| compound | symmetry | functional | result |
|---|---|---|---|
| Ba6Zn2CdIn3 | Immm | DFT-PBEsol | volume of the unit cell (Z = 2) 837.2 Å³; volume per atom 34.88 Å³ |
| Sr2RhTaO6 | #87 | DFT-r2SCAN | unit-cell volume 250.2 Å³; number of atoms in the cell 20 |
| Ga5PAs3Sb | Imm2 | DFT-HSE06 | cell volume V 470.4 Å³; number of atoms in the cell 20 |
| HfMoO5 | P4/n | r²SCAN+rVV10 | unit-cell volume 198.1 Å³; number of formula units Z 2; volume per atom 14.15 Å³ |
| NiIn5Nb6O24 | #2 | DFT-r2SCAN | cell volume 856.1 Å³; number of atoms in the cell 72 |
| lanthanum silver oxysulfide | #156 | PET-OMAD-S (machine-learned potential) | unit cell volume (Z = 1) 85.58 Å³ |
| CdSn2S3 | #65 | r²SCAN+rVV10 | unit cell volume (Z = 4) 546.2 Å³ |
| Zn3In2N4 | P42/nmc | DFT-r2SCAN | unit-cell volume (72 atoms) 966.2 Å³ |
| C15 NaPt2 | Fd-3m | DFT-r2SCAN | cell volume 423.4 Å³; number of formula units Z 8 |
| B2 AuY | - | DFT-r2SCAN | cell volume V 46.05 Å³; number of atoms in the cell 2 |
| Pb2Hg2SSe3 | #160 | r²SCAN+rVV10 | cell volume (hexagonal axes, 24 atoms) 772.6 Å³ |
| Heusler Co2MnSb | Fm-3m | DFT-PBEsol | volume of the conventional unit cell (16 atoms) 208.4 Å³ |